DFT results

We ran DFT-r2SCAN on Y2CuGe6 (space group Amm2) and found that its electrons per atom (filled shells, Ge 4p) is 2.7 and its band centre from the Fermi level (filled shells, Ge 4p) is -3.54 eV.

When Al2 Ga1 O12 P3 (space group C2) is calculated with DFT-r2SCAN, the calculated band gap is 5.97 eV.

We ran r²SCAN with HSE06 band edges on a PdCu3 contact to GaAs(110) (remark: this method failed its lab check) and found that its electron barrier is 0.67 eV and its hole barrier is 0.56 eV.

We ran DFT-r2SCAN on 2H-LiNbSe2 and found that its energy of formation is -1.24 eV/atom.

We ran DFT-HSE06 on the (110) surface plane of zinc-blende cuprous chloride (a half-occupied layer of CuCl termination above CuCl, from the bulk band edges) and found that its surface electron affinity is 3.80 eV.

When electrons in Ba1 Mg1 O5 Y2 (space group Immm) is calculated with r²SCAN+SOC, the highest power factor over relaxation time (300 K) is 3.8 ×10¹⁰ W/(m K² s), the highest power factor over relaxation time (600 K) is 10 ×10¹⁰ W/(m K² s) and the highest power factor over relaxation time (900 K) is 19 ×10¹⁰ W/(m K² s).

When C3 Cr2 Ta2 (space group C2/m) is calculated with DFT-r2SCAN, the volume is 11.1 Å³/atom.

When Ge2 Ni1 Ru1 (space group Pmc21) is calculated with DFT-r2SCAN, the mean Bader charge (Ni) is -0.13 e, the mean Bader charge (Ru) is -0.29 e and the mean Bader charge (Ge) is 0.21 e.

We ran HSEsol on CrRu2MgZn (space group Pmmn) and found that its volume is 13.7 Å³/atom.

We ran HSE06+SOC on electrons in ordered PbZr0.5Ti0.5O3 (space group Cm) and found that its highest power factor over relaxation time (300 K) is 8.4 ×10¹⁰ W/(m K² s), its highest power factor over relaxation time (600 K) is 25 ×10¹⁰ W/(m K² s) and its highest power factor over relaxation time (900 K) is 40 ×10¹⁰ W/(m K² s).

We ran r²SCAN+rVV10 with HSE06 band edges on InSe on GaS and found that its electron barrier from the lower sheet into the upper is -0.528 eV.

We ran DFT-r2SCAN on Co2 Ir1 (space group Cm) and found that its density is 14.09 g/cm³, its cohesive energy is 5.50 eV/atom and its states at Fermi level is 0.78 per eV per atom.

We ran DFT-r2SCAN on Al10 Mg1 O16 (space group R3m) and found that its volume is 9.3 Å³/atom.

When Mg1 Mn4 S5 (space group R-3m) is calculated with DFT-r2SCAN, the bulk modulus is 83 GPa.

We ran r²SCAN+rVV10 on As4 Ba7 O1 (space group C2/m) and found that its nearest neighbours (Ba–O) is 2.43 Å and its nearest neighbours (Ba–As) is 3.15 Å.

We ran DFT-r2SCAN on Ga4 Mg3 Rh1 (space group C2/m) and found that its width of hyperbolic range is 0.00 eV and its mean interband ε2 from 800 to 2500 nm is 47.

When K2 Pt1 S1 Te1 (space group Imm2) is calculated with r²SCAN+rVV10, the energy of formation is -0.98 eV/atom.

When Cs3CePa3Se8 (space group R-3m) is calculated with r²SCAN+rVV10, the states at Fermi level with spin-orbit coupling is 0.69 per eV per atom.

We ran DFT (LDA) on MnB2 (space group P6/mmm) (+1.2% uniaxial strain along [0001]) and found that its uniaxial stress, positive in tension is 3.373 GPa.

We ran r²SCAN+rVV10 on Bi1 K4 Np3 S8 (space group R-3m) and found that its energy above hull is 0.0 meV/atom, its cohesive energy is 4.55 eV/atom, its density is 5.12 g/cm³ and its formation energy with spin-orbit coupling is -1.641 eV/atom.

We ran r²SCAN+rVV10 on CuInSi2As4 (space group I-4) and found that its density is 5.04 g/cm³, its energy above competing phases is -6 meV/atom and its cohesive energy is 3.76 eV/atom.

We ran r²SCAN+U on CrTiTaO6 (space group P42nm) and found that its rms displacement at 298 K (Cr, c) is 0.051 Å, its rms displacement at 298 K (Cr, perpendicular to c) is 0.056 Å, its rms displacement at 298 K (Ti, c) is 0.067 Å, its rms displacement at 298 K (Ti, perpendicular to c) is 0.082 Å, its rms displacement at 298 K (Ta, c) is 0.060 Å and its rms displacement at 298 K (Ta, perpendicular to c) is 0.072 Å.

When Ac1 O6 Rh1 Sb1 (space group P-31c) is calculated with DFT-r2SCAN, the electrons per atom (filled shells, Rh 4d) is 6.9, the electrons per atom (filled shells, Ac 6d) is 0.9 and the electrons per atom (filled shells, Ac 5f) is 0.4.

We ran DFT-r2SCAN on ZnScCrS4 (space group Imma) (at 600 K) and found that its frequency below which heat is carried (50%) is 48 cm-1 and its frequency below which heat is carried (90%) is 140 cm-1.